{"compound": "Al2Ga2AgMg2", "space_group": "C2/m", "method": "r2SCAN", "states at the Fermi level [per eV per atom]": 0.30}
{"compound": "ZnPbSeTe", "system": "isolated sheet, bilayer, one layer rotated by 180°, Se at the hollow site", "method": "r2SCAN+D3(BJ)", "binding energy of the two layers [J/m²]": 0.270}